Simulation summary

Q: What does r2SCAN give for Rb₂Al₄SnTe₈ in C2?
A: The unit cell volume is 1034 Å³ and the number of atoms in the cell is 30.

Q: What does optB88-vdW give for HfNbPd in P4/nmm?
A: The unit cell volume (Z = 2) is 110.0 Å³ and the volume per atom is 18.34 Å³.